In the lab, Er (P63/mmc) shows an ordered moment of 9 μB (hcp, for Er, neutron diffraction). When erbium in P6_3/mmc is calculated with DFT-PBEsol, the DOS near EF (about ±0.2 eV) is 8.189 states/eV per atom, the Fermi velocity averaged over the Fermi surface is 0.510 10⁵ m/s, the spin polarization P close to the Fermi level is -87.55 % and the maximum site-projected spin moment is 2.332 μ_B.